At the DFT (PBEsol) level, Ba2GaNbO6 [P4/mmm] shows a lowest q = 0 optical phonon frequency ν_opt (minus sign if imaginary) of -59.13 1/cm.